DFT results

Compound, Space group, Case, Functional, Result
LaNi2In, Pmma, -, r²SCAN, resistivity at 300 K (a) 30 μΩ cm; resistivity at 300 K (b) 29 μΩ cm; resistivity at 300 K (c) 44 μΩ cm
As₂STe₂, "R3̄m, #166", "2D slab, 3L", PET-OMat-S+D3(BJ) (machine-learned potential), cleavage energy 0.44 J/m²